Simulation summary

[r2SCAN meta-GGA] Ag10InSn (C2/m), +1.5% (001) biaxial strain: longest Sn bond length in the first coordination shell = 3.046 Å, ε_zz (z normal to the (001) plane) = -2.596 %